Simulation summary

| Formula | Symmetry | Functional | Remark | Result |
|---|---|---|---|---|
| C2MnNiO6 | R-3 | GGA-PBE | - | volume of the conventional unit cell (hexagonal axes) 295.5 Å³; number of formula units Z 3; volume per atom 9.851 Å³ |
| rock-salt RbF | Fm-3m | PBE+D3 | - | conventional cell volume (Z = 4) 184.5 Å³ |
| BaCl3Cs | Pnma | r²SCAN+rVV10 | - | unit cell volume 703.6 Å³; number of formula units Z 4 |
| NbS4Ti | R-3m | GGA-PBEsol | - | unit cell volume (hexagonal axes, 18 atoms) 285.6 Å³ |
| stannite Cu2ZnSiTe4 | I-42m | optB88-vdW | - | volume of the unit cell (Z = 2) 448.2 Å³ |
| VWRuC | P-6m2 | OFR2 | - | cell volume (Z = 2) 96.31 Å³; volume per atom 12.04 Å³ |
| In3PSb2 | Fmmm | GGA-PBE | doubtful: the cell's symmetry or starting geometry may have kept it from a lower structure | volume of the unit cell 638.0 Å³; number of formula units Z 4 |
| oxygen | P42/mnm | HSE06+D3(BJ) | - | unit cell volume (4 atoms) 84.14 Å³; volume per atom 21.03 Å³ |
| In2ScAlN4 | R3m | PET-OMat-S (machine-learned potential) | - | unit cell volume (hexagonal axes) 276.1 Å³; number of formula units Z 3 |
| AgTiS2 | P63/mmc | r²SCAN | - | volume of the unit cell (8 atoms) 154.0 Å³; volume per atom 19.25 Å³ |
| ordered NiGe0.25Si0.75 | Pm | PET-OMat-S (machine-learned potential) | - | cell volume 99.95 Å³; number of atoms in the cell 8 |
| Ga2TiO4Se | Pnc2 | r²SCAN+U+rVV10 | - | unit cell volume 446.1 Å³; number of formula units Z 4 |
| Al4CuPt3 | R3 | GGA-PBEsol | - | unit cell volume (hexagonal axes) 340.3 Å³; number of formula units Z 3; volume per atom 14.18 Å³ |
| AgGeLiO2 | P1 | r²SCAN | - | cell volume V (Z = 15) 849.8 Å³; volume per atom 11.33 Å³ |
| body-centered cubic elemental tantalum | - | BLYP | - | cell volume 37.67 Å³; number of atoms in the cell 2; volume per atom 18.84 Å³ |
| NTaV | P31m | GGA-PBEsol | - | unit cell volume (9 atoms) 105.2 Å³ |